First-principles data

We ran r2SCAN on rhombohedral O12WY6 (R-3, no. 148) (at 8 GPa) and found that its median photon energy of the optical transitions is 9.369 eV.
We ran M06 on CdPb3SSe3 (Imm2) (Imm2 order with 50% unlike pairs) and found that its median photon energy of the optical transitions is 3.958 eV.